Computed values

[GGA-PBEsol] AlSn4, (001)-oriented slab, approximately 13 Å thick, with Pb on the outermost Sn sites: density of states within about 0.2 eV of the Fermi level = 0.454 states/eV per atom